Compound, Space group, Functional, Unit-cell volume (Z = 4) [Å³], Volume per atom [Å³]
BFe14Y2, #136, HSEsol, 925.5, 13.61